As2 Sb1 Sc6 Te3 (space group C2/m) was studied in r²SCAN, where its electron occupation of the 4s subshell per arsenic atom equals 1.6, its occupied As 4s band center relative to the Fermi level equals -11.59 eV, its electron occupation of the 4p subshell per arsenic atom equals 4.1, its occupied As 4p band center relative to the Fermi level equals -3.51 eV, its electron occupation of the 5s subshell per tellurium atom equals 1.7 and its occupied Te 5s band center relative to the Fermi level equals -12.40 eV.
Within r²SCAN, In1 Zn1 Zr3 (space group P2_1/m) is found to have an electron occupation of the 4d subshell per zirconium atom of 3.2, an occupied Zr 4d band center relative to the Fermi level of -1.47 eV, an electron occupation of the 3d subshell per zinc atom of 9.9, an occupied Zn 3d band center relative to the Fermi level of -7.35 eV, an electron occupation of the 5s subshell per indium atom of 1.2 and an occupied In 5s band center relative to the Fermi level of -6.10 eV.
Within r²SCAN, Nd4Si2O7Se3 (space group I41/amd) is found to have an electron occupation of the 5d subshell per neodymium atom of 1.4, an occupied Nd 5d band center relative to the valence band maximum of -3.61 eV, an electron occupation of the 3p subshell per silicon atom of 0.9, an occupied Si 3p band center relative to the valence band maximum of -6.21 eV, an electron occupation of the 2p subshell per oxygen atom of 5.0 and an occupied O 2p band center relative to the valence band maximum of -4.61 eV.
Cs2CoPd2S4 (space group Fmmm) was studied in r²SCAN+rVV10, where its electron occupation of the 5p subshell per cesium atom equals 6.0, its occupied Cs 5p band center relative to the valence band maximum equals -9.01 eV, its electron occupation of the 3d subshell per cobalt atom equals 7.7, its occupied Co 3d band center relative to the valence band maximum equals -1.83 eV, its electron occupation of the 4d subshell per palladium atom equals 8.9 and its occupied Pd 4d band center relative to the valence band maximum equals -3.13 eV.
Ta2MnCoIr2Zn2 (space group P-4m2) was studied in r²SCAN, where its electron occupation of the 5d subshell per iridium atom equals 8.1, its occupied Ir 5d band center relative to the Fermi level equals -3.62 eV, its electron occupation of the 3d subshell per zinc atom equals 9.9 and its occupied Zn 3d band center relative to the Fermi level equals -7.46 eV.
Within r²SCAN, MgPtTeO6 (space group P42nm) is found to have an electron occupation of the 2p subshell per oxygen atom of 5.0 and an occupied O 2p band center relative to the valence band maximum of -3.70 eV.
Ga1 Nb6 V1 (space group Pm-3) was studied in r²SCAN, where its electron occupation of the 4p subshell per gallium atom equals 2.4 and its occupied Ga 4p band center relative to the Fermi level equals -2.51 eV.
TaIrTe4 (space group Pmn21) was studied in r²SCAN+rVV10, where its electron occupation of the 5p subshell per tellurium atom equals 4.1 and its occupied Te 5p band center relative to the Fermi level equals -3.58 eV.
F6 Pt1 Rh1 (space group C2) was studied in r²SCAN, where its electron occupation of the 5d subshell per platinum atom equals 7.8, its occupied Pt 5d band center relative to the valence band maximum equals -3.16 eV, its electron occupation of the 4d subshell per rhodium atom equals 7.0, its occupied Rh 4d band center relative to the valence band maximum equals -2.44 eV, its electron occupation of the 2p subshell per fluorine atom equals 5.5 and its occupied F 2p band center relative to the valence band maximum equals -5.21 eV.
Within r²SCAN+rVV10, C10H22N2O (space group C2/c) is found to have an electron occupation of the 2p subshell per carbon atom of 3.0, an occupied C 2p band center relative to the valence band maximum of -4.65 eV, an electron occupation of the 1s subshell per hydrogen atom of 0.7, an occupied H 1s band center relative to the valence band maximum of -5.08 eV, an electron occupation of the 2p subshell per oxygen atom of 5.1 and an occupied O 2p band center relative to the valence band maximum of -3.24 eV.
Cu1 Pd4 Sb3 Y2 (space group P-4m2) was studied in r²SCAN, where its electron occupation of the 5s subshell per antimony atom equals 1.5, its occupied Sb 5s band center relative to the Fermi level equals -10.35 eV, its electron occupation of the 5p subshell per antimony atom equals 3.6 and its occupied Sb 5p band center relative to the Fermi level equals -3.77 eV.
Al17O21N3 (space group P1) was studied in r²SCAN, where its electron occupation of the 3p subshell per aluminum atom equals 0.7, its occupied Al 3p band center relative to the valence band maximum equals -4.55 eV, its electron occupation of the 2p subshell per oxygen atom equals 5.2, its occupied O 2p band center relative to the valence band maximum equals -3.88 eV, its electron occupation of the 2p subshell per nitrogen atom equals 4.7 and its occupied N 2p band center relative to the valence band maximum equals -1.27 eV.
Ba3 Ge4 Si2 (space group C2/m) was studied in r²SCAN, where its electron occupation of the 3p subshell per silicon atom equals 3.1 and its occupied Si 3p band center relative to the Fermi level equals -3.25 eV.
Within r²SCAN, Cl2 O5 Ra3 Tl2 (space group I4/mmm) is found to have an electron occupation of the 3p subshell per chlorine atom of 5.7 and an occupied Cl 3p band center relative to the Fermi level of -3.14 eV.
ordered CsMg0.5Cd0.5Bi (space group P-4m2) was studied in r²SCAN+rVV10, where its electron occupation of the 5p subshell per cesium atom equals 6.0, its occupied Cs 5p band center relative to the valence band maximum equals -9.85 eV, its electron occupation of the 4d subshell per cadmium atom equals 10, its occupied Cd 4d band center relative to the valence band maximum equals -8.82 eV, its electron occupation of the 6s subshell per bismuth atom equals 1.8 and its occupied Bi 6s band center relative to the valence band maximum equals -10.43 eV.
Rb4 Te16 Zr3 (space group C2/c) was studied in r²SCAN+rVV10, where its electron occupation of the 4p subshell per rubidium atom equals 6.0, its occupied Rb 4p band center relative to the valence band maximum equals -11.33 eV, its electron occupation of the 4d subshell per zirconium atom equals 3.0, its occupied Zr 4d band center relative to the valence band maximum equals -2.23 eV, its electron occupation of the 5s subshell per tellurium atom equals 1.9 and its occupied Te 5s band center relative to the valence band maximum equals -10.70 eV.
Within r²SCAN, Ge4 Ti6 Zr1 (space group R-3m) is found to have an electron occupation of the 4p subshell per germanium atom of 3.2 and an occupied Ge 4p band center relative to the Fermi level of -2.99 eV.
Ga2 Ni6 Zr3 (space group Im-3m) was studied in r²SCAN, where its electron occupation of the 4p subshell per gallium atom equals 2.7 and its occupied Ga 4p band center relative to the Fermi level equals -3.46 eV.
Within r²SCAN, ordered Hf0.25Zr0.5Ti0.25N (space group P2/m) is found to have an electron occupation of the 5d subshell per hafnium atom of 2.3, an occupied Hf 5d band center relative to the Fermi level of -4.95 eV, an electron occupation of the 4d subshell per zirconium atom of 2.5, an occupied Zr 4d band center relative to the Fermi level of -4.32 eV, an electron occupation of the 3d subshell per titanium atom of 2.5 and an occupied Ti 3d band center relative to the Fermi level of -3.54 eV.
Y3Co2Al7 (space group R-3m) was studied in r²SCAN, where its electron occupation of the 4d subshell per yttrium atom equals 2.2, its occupied Y 4d band center relative to the Fermi level equals -1.96 eV, its electron occupation of the 3d subshell per cobalt atom equals 7.9, its occupied Co 3d band center relative to the Fermi level equals -2.06 eV, its electron occupation of the 3p subshell per aluminum atom equals 2.3 and its occupied Al 3p band center relative to the Fermi level equals -3.19 eV.
Cr1 I6 K2 Tl1 (space group R-3) was studied in r²SCAN+U+rVV10, where its electron occupation of the 3p subshell per potassium atom equals 6.0, its occupied K 3p band center relative to the valence band maximum equals -13.25 eV, its electron occupation of the 6s subshell per thallium atom equals 1.9, its occupied Tl 6s band center relative to the valence band maximum equals -4.13 eV, its electron occupation of the 6p subshell per thallium atom equals 1.1 and its electron occupation of the 3d subshell per chromium atom equals 4.7.
Cs2Zn3SnAs4 (space group C222) was studied in r²SCAN+rVV10, where its electron occupation of the 5p subshell per tin atom equals 2.5, its electron occupation of the 4s subshell per arsenic atom equals 1.8, its occupied As 4s band center relative to the valence band maximum equals -10.34 eV, its electron occupation of the 4p subshell per arsenic atom equals 4.3 and its occupied As 4p band center relative to the valence band maximum equals -2.36 eV.
Within r²SCAN, Fe1 Ge1 O1 Te1 (space group P4/nmm) is found to have an electron occupation of the 3d subshell per iron atom of 6.1, an occupied Fe 3d band center relative to the Fermi level of -4.19 eV, an electron occupation of the 4s subshell per germanium atom of 1.8, an occupied Ge 4s band center relative to the Fermi level of -7.89 eV, an electron occupation of the 4p subshell per germanium atom of 2.1 and an occupied Ge 4p band center relative to the Fermi level of -3.55 eV.
Within r²SCAN, Ca1 Cu2 Ga2 Sc1 (space group P-3m1) is found to have an electron occupation of the 4p subshell per gallium atom of 2.9 and an occupied Ga 4p band center relative to the Fermi level of -2.06 eV.
Y3CuIn3Ge2 (space group P-62m) was studied in r²SCAN, where its electron occupation of the 5p subshell per indium atom equals 2.2, its occupied In 5p band center relative to the Fermi level equals -3.42 eV, its electron occupation of the 4s subshell per germanium atom equals 1.3, its occupied Ge 4s band center relative to the Fermi level equals -8.86 eV, its electron occupation of the 4p subshell per germanium atom equals 3.0 and its occupied Ge 4p band center relative to the Fermi level equals -2.88 eV.
Within r²SCAN+U, MgMnGaO4 (space group P4122) is found to have an electron occupation of the 3d subshell per manganese atom of 4.9, an occupied Mn 3d band center relative to the valence band maximum of -3.70 eV, an electron occupation of the 4s subshell per gallium atom of 0.5, an occupied Ga 4s band center relative to the valence band maximum of -6.55 eV, an electron occupation of the 4p subshell per gallium atom of 0.7 and an occupied Ga 4p band center relative to the valence band maximum of -4.79 eV.
Within r²SCAN+U, CaVO2 (space group R-3m) is found to have an electron occupation of the 3d subshell per vanadium atom of 3.5, an occupied V 3d band center relative to the valence band maximum of -1.28 eV, an electron occupation of the 2p subshell per oxygen atom of 5.2 and an occupied O 2p band center relative to the valence band maximum of -4.62 eV.
Ca5 La1 Te6 (space group C2/m) was studied in r²SCAN+rVV10, where its electron occupation of the 5d subshell per lanthanum atom equals 2.1, its electron occupation of the 4f subshell per lanthanum atom equals 0.2, its occupied La 4f band center relative to the Fermi level equals -3.11 eV, its electron occupation of the 5s subshell per tellurium atom equals 1.8, its occupied Te 5s band center relative to the Fermi level equals -12.27 eV and its electron occupation of the 5p subshell per tellurium atom equals 5.2.
Within r²SCAN, O6 Pa1 Rh1 Ti1 (space group P4_2nm) is found to have an electron occupation of the 4d subshell per rhodium atom of 7.2, an occupied Rh 4d band center relative to the valence band maximum of -2.30 eV, an electron occupation of the 6d subshell per protactinium atom of 1.5, an occupied Pa 6d band center relative to the valence band maximum of -4.67 eV, an electron occupation of the 5f subshell per protactinium atom of 1.5 and an occupied Pa 5f band center relative to the valence band maximum of -2.91 eV.
Within r²SCAN+rVV10, Pd3 Te8 (space group R-3) is found to have an electron occupation of the 4d subshell per palladium atom of 9.2, an occupied Pd 4d band center relative to the Fermi level of -3.66 eV, an electron occupation of the 5s subshell per tellurium atom of 1.9, an occupied Te 5s band center relative to the Fermi level of -11.77 eV, an electron occupation of the 5p subshell per tellurium atom of 4.1 and an occupied Te 5p band center relative to the Fermi level of -3.65 eV.
CsCmSiS4 (space group Pnma) was studied in r²SCAN+rVV10, where its electron occupation of the 3p subshell per sulfur atom equals 4.7 and its occupied S 3p band center relative to the valence band maximum equals -1.88 eV.
Within r²SCAN, Ca4In2Ga (space group R-3m) is found to have an electron occupation of the 5s subshell per indium atom of 1.6, an occupied In 5s band center relative to the Fermi level of -5.19 eV, an electron occupation of the 5p subshell per indium atom of 3.3, an occupied In 5p band center relative to the Fermi level of -1.01 eV, an electron occupation of the 4s subshell per gallium atom of 1.7 and an occupied Ga 4s band center relative to the Fermi level of -5.65 eV.